First-principles data

Within r²SCAN, amorphous Si94P6 oxide (remark: a learned potential made the glass) is found to have a static relative permittivity of 3.867.